Formula & Symmetry & Method & Remark & Result \\
\hline
C$_{16}$H$_{22}$O$_8$ & P-1, No. 2 & r²SCAN+D3(BJ) & - & unit cell volume (46 atoms) 415.0 Å³; volume per atom 9.022 Å³ \\
Ca3Cr3N5 & P-1 & DFT-r2SCAN & - & unit cell volume 292.6 Å³; number of atoms in the cell 22 \\
Pt$_4$Cu$_3$Hg$_2$ & Cmmm, No. 65 & DFT-r2SCAN & - & unit cell volume (Z = 2) 277.4 Å³ \\
SrCa$_5$Mg$_4$ & P4/mmm, No. 123 & DFT-r2SCAN & - & unit cell volume 349.6 Å³; number of formula units Z 1; volume per atom 34.96 Å³ \\
SrSc$_4$Zn$_5$ & P4/mmm, No. 123 & PET-OMat-S (machine-learned potential) & - & unit cell volume 205.6 Å³; number of formula units Z 1 \\
SnSi5 & P31m & GFN1-xTB (tight binding) & - & unit cell volume (Z = 2) 279.8 Å³ \\
BiPb$_2$TaO$_6$ & Pmm2, No. 25 & DFT-PBE & - & unit cell volume (10 atoms) 176.7 Å³ \\
Ge2TeSe & Pm & r²SCAN+rVV10 & - & unit cell volume (4 atoms) 101.9 Å³ \\
CdIn$_2$SiAs$_4$ & I-42m, No. 121 & r²SCAN+rVV10 & - & unit cell volume (16 atoms) 413.6 Å³ \\
NaV$_2$Br$_8$ & C2/m, No. 12 & r²SCAN+U+rVV10 & - & unit cell volume 719.0 Å³; number of formula units Z 2; volume per atom 32.68 Å³ \\
KBO$_2$ & R-3c, No. 167 & HSE06+D3 & - & unit cell volume (hexagonal axes, 72 atoms) 990.7 Å³; volume per atom 13.76 Å³ \\
LaHCl$_2$ & Cmcm, No. 63 & SevenNet-0+D3(BJ) (machine-learned potential) & doubtful: it relaxed to a cell whose proportions differ from the given one's by over 8% & unit cell volume 336.6 Å³; number of atoms in the cell 16 \\
Er$_3$CuAl$_3$Ge$_2$ & P-62m, No. 189 & DFT-r2SCAN & - & unit cell volume 170.8 Å³; number of formula units Z 1 \\
Sc$_2$CH$_2$ & P-3m1, No. 164 & WC & - & unit cell volume 52.30 Å³; number of atoms in the cell 5 \\
Hg$_2$CdTe$_3$ & I4/mmm, No. 139 & MACE-MPA-0 (machine-learned potential) & - & unit cell volume (12 atoms) 353.7 Å³; volume per atom 29.48 Å³ \\
orthorhombic BeSiN$_2$ & Pna2$_1$, No. 33 & DFT-PBEsol & - & unit cell volume 134.9 Å³; number of atoms in the cell 16 \\
Co$_5$Rh$_6$Si & P4/mmm, No. 123 & DFT-r2SCAN & - & unit cell volume 154.1 Å³; number of formula units Z 1 \\
La$_2$Y$_3$Ru$_2$ & C2/c, No. 15 & DFT-HSE06 & - & unit cell volume (28 atoms) 774.5 Å³ \\
HfN & P63mc & DFT-PBEsol & - & unit cell volume 57.45 Å³; number of atoms in the cell 4; volume per atom 14.36 Å³ \\
Mn$_2$WAl & Fm-3m, No. 225 & DFT-r2SCAN & - & unit cell volume (16 atoms) 228.2 Å³ \\
NaCaSbTe3 & Cm & r²SCAN+rVV10 & - & unit cell volume 382.2 Å³; number of formula units Z 2; volume per atom 31.85 Å³ \\
InGaSb2 & Pna21 & DFT-HSE06 & - & unit cell volume 509.1 Å³; number of formula units Z 4 \\
SnGe2Sb2Te6 & R3m & rev-vdW-DF2 & - & unit cell volume (hexagonal axes, 33 atoms) 1019 Å³; volume per atom 30.88 Å³ \\
Au$_2$WSiTe$_5$ & P-1, No. 2 & r²SCAN+rVV10 & - & unit cell volume 1972 Å³; number of formula units Z 8 \\
AlGaN2 & R-3m & DFT-PBEsol & - & unit cell volume (hexagonal axes) 106.4 Å³; number of formula units Z 3 \\
Ba2Be2HfO6 & Immm & DFT-r2SCAN & - & unit cell volume 272.8 Å³; number of atoms in the cell 22 \\
Pd2In3 & P-3m1 & MS2 & - & unit cell volume (Z = 1) 97.95 Å³ \\
Pt$_8$Ga & I4/mmm, No. 139 & GFN1-xTB (tight binding) & - & unit cell volume (18 atoms) 300.1 Å³ \\
MgLaNi$_2$Sb$_2$ & P-3m1, No. 164 & DFT-r2SCAN & - & unit cell volume (Z = 1) 121.4 Å³; volume per atom 20.23 Å³ \\
CsMgN$_3$O$_6$ & R3, No. 146 & r²SCAN-L & - & unit cell volume (hexagonal axes, 33 atoms) 442.3 Å³ \\
CoFe & R-3m, No. 166 & DFT-PBE & - & unit cell volume (hexagonal axes) 68.09 Å³; number of formula units Z 3; volume per atom 11.35 Å³ \\
RuBi$_2$ & C2/m, No. 12 & DFT-PBEsol & - & unit cell volume (12 atoms) 296.0 Å³; volume per atom 24.66 Å³ \\